Simulation summary

crystal; symmetry; theory; remark; result
Pt6TiZn; P4/mmm; r²SCAN; -; "unit-cell volume 119.4 Å³; number of atoms in the cell 8"
Ge7As5; C2/m; r²SCAN; -; "unit cell volume (48 atoms) 1493 Å³; volume per atom 31.10 Å³"
Mg2GeSnN4; Pc; GGA-PBEsol; -; "volume of the unit cell 205.4 Å³; number of formula units Z 2"
MnNaSe2; C2/m; r²SCAN; -; "unit cell volume 172.7 Å³; number of formula units Z 2; volume per atom 21.59 Å³"
Cu2Ca3O5; Immm; r2SCAN+U; -; "volume of the unit cell 242.8 Å³; number of formula units Z 2; volume per atom 12.14 Å³"
AlMnFe2; P4/mmm; r²SCAN; -; unit cell volume (Z = 1) 50.44 Å³
Ga3As2Sb; Cc; GGA-PBEsol; -; unit-cell volume (24 atoms) 593.3 Å³
HfTiZrNbO8; P2; LDA; -; unit cell volume (12 atoms) 154.2 Å³
Pb6SeTe5; C2/m; GGA-PBE; -; unit cell volume (Z = 2) 825.2 Å³
FeGe2S5; C2221; r²SCAN; -; unit cell volume (Z = 4) 715.8 Å³
Fr2MgTe2; Ibam; r2SCAN+rVV10; -; cell volume (Z = 4) 917.2 Å³
Ta2Co3Ru3; Fmmm; optPBE-vdW; -; unit cell volume (Z = 4) 434.9 Å³
GaLi4F7; F-43m; r2SCAN+rVV10; -; volume of the conventional unit cell (48 atoms) 546.2 Å³
WMoSr2O8; I-4m2; MS0; -; "unit-cell volume 410.0 Å³; number of formula units Z 2; volume per atom 17.08 Å³"
Te2Se; C2; r2SCAN+D3(BJ); -; "cell volume 187.4 Å³; number of atoms in the cell 6"
V2W2Se3Te5; P3m1; rev-vdW-DF2; -; "unit cell volume 280.3 Å³; number of formula units Z 1"
TlSe-type GaInSe2; -; r²SCAN; -; volume of the conventional unit cell (16 atoms) 417.4 Å³
ZnGeAs2; P-4m2; PET-MAD-S 1.6 (machine-learned potential); -; "unit-cell volume (4 atoms) 90.49 Å³; volume per atom 22.62 Å³"
Sr2SeSO2; Cc; SevenNet-0 (machine-learned potential); doubtful: the cells may differ in a second way, such as a distortion that only some of them made, so their differences needn't come from the stated change; conventional cell volume (Z = 8) 1108 Å³
AlCdAgTe3; Cm; r²SCAN; -; "unit cell volume 386.7 Å³; number of atoms in the cell 12"
AlInY4O; Cmcm; r²SCAN; -; "cell volume (28 atoms) 691.3 Å³; volume per atom 24.69 Å³"
HgCdTl4Se4; P2/m; HSE06; -; "unit-cell volume 332.5 Å³; number of formula units Z 1"
Fe4ZrP2; P42/mnm; r²SCAN; -; volume of the unit cell (Z = 2) 179.2 Å³
YCI; C2/m; rev-vdW-DF2; -; unit-cell volume (12 atoms) 292.8 Å³